DFT results

At the HSEsol level, ordered Hf0.5Ti0.5O2 (space group Pm) (using the HfZrO4 cell parameters) shows a theoretical direct band gap of 4.047 eV and a hole effective mass m_h* harmonically averaged over directions of 1.175 m_0.
At the HSE level, Co2Pd (space group P-3m1) shows a theoretical bandgap of 0.0 eV.